Computed values

Compound & Symmetry & Functional & Quadrupole resonance frequency of ⁷⁹Br [MHz] \\
\hline
GaTeBr3Cl4 & P3 & r²SCAN+D4 & 242.6 \\